Calculated properties

Task: estimate the r2SCAN meta-GGA result for LaTm3S6 (P21/m) (remark: 4f levels left out).
Answer: formation energy relative to the convex hull 0.0 meV/atom and crystal density 5.99 g/cm^3

Task: estimate the r2SCAN meta-GGA result for Ca2Cu3AuSn4 (P-4m2).
Answer: real dielectric function ε1(633 nm) -6.9 and imaginary permittivity ε″ at 633 nm 9.8

Task: estimate the r2SCAN meta-GGA result for CoInTaS3 (P21/m).
Answer: elastic stiffness constant C11 49.4 GPa, elastic stiffness constant C12 14.7 GPa, elastic stiffness constant C13 25.6 GPa, elastic stiffness constant C22 127 GPa, elastic stiffness constant C23 31.1 GPa and elastic stiffness constant C33 107 GPa

Task: estimate the HSE06 hybrid DFT result for Zr-site Pt in a-O66.67Zr33.33 (mean over sites) (remark: this method failed its lab check; a learned potential made the glass).
Answer: trap level Et − Ev (−4/−2) 4.15 eV and trap depth Ec − Et (−4/−2) 1.06 eV